| compound | symmetry | system | functional | remark | defect formation energy [eV] |
|---|---|---|---|---|---|
| hexagonal La2O9Si3 | P63/m | neutral oxygen vacancy defect (2-fold site), 28-atom cell, from the pure elements | DFT (LDA) | - | 5.83 |
| TiH | Fm-3m | neutral H interstitial, 54-atom cell, H-rich | DFT (r2SCAN) | - | -0.39 |
| rhombohedral Au3Be4Mg | R3 | neutral magnesium antisite on the gold site, 32-atom cell, from the pure elements | DFT-PBE | - | 0.92 |
| orthorhombic HfPdSi | Pnma | neutral interstitial silicon, 24-atom cell, from the pure elements | DFT-PBE | - | 4.23 |
| monoclinic As2Ga2In3P3 | Cm | neutral arsenic vacancy defect (next to 3 Ga and 1 In), 30-atom cell, from the pure elements | DFT (LDA) | doubtful: it includes the strain energy of another functional's geometry | 3.31 |
| trigonal NbSSe3W | P3m1 | neutral tungsten antisite on the selenium site (site 2 of 3), 24-atom cell, from the pure elements | rev-vdW-DF2 | - | 5.05 |
| Ge2SiN4 | Imma | neutral Ge vacancy (4-fold site), 28-atom cell, from the pure elements | PBE+D3 | doubtful: it includes the strain energy of another functional's geometry | 7.50 |
| cotunnite-type H2Sr | Pnma | neutral interstitial lithium, 24-atom cell, H-rich | PBE+D4 | doubtful: it includes the strain energy of another functional's geometry | 1.54 |
| rhombohedral Li2NbO6Ta | R3 | neutral lithium vacancy defect (site 1 of 2), 40-atom cell, from the pure elements | DFT-PBEsol | - | 5.16 |
| monoclinic ordered InP0.4As0.6 | Cm | neutral arsenic vacancy defect (site 1 of 3), 30-atom cell, from the pure elements | SevenNet-0 (machine-learned potential) | - | 1.56 |
| monoclinic Ba2MnO3 | C2/c | neutral barium vacancy defect (site 1 of 2), 24-atom cell, from the pure elements | r2SCAN+rVV10 | not the ground state; doubtful: it includes the strain energy of another functional's geometry | 3.91 |
| monoclinic ordered Sn0.75Ge0.25O2 | P2/m | neutral germanium antisite on the tin site (site 2 of 2), 24-atom cell, from the pure elements | SevenNet-0 (machine-learned potential) | - | 0.40 |
| L12 In3Y | - | neutral indium vacancy defect, 32-atom cell, In-rich | AM05 | doubtful: it includes the strain energy of another functional's geometry | 1.12 |
| rhombohedral AgCrSe2 | R3m | neutral silver antisite on the chromium site, under +1% of biaxial strain in the (0001) plane, 28-atom cell, from the pure elements | MACE-MPA-0 (machine-learned potential) | - | 1.60 |
| HfSnSe4 | P-3m1 | neutral Hf-on-Sn antisite, 24-atom cell, from the pure elements | PET-OMat-S+D3(BJ) (machine-learned potential) | - | -2.43 |
| triclinic ordered SnS1.75Se0.25 | P1 | neutral selenium antisite on the tin site (site 4 of 4), 24-atom cell, from the pure elements | DFT (LDA) | - | 1.72 |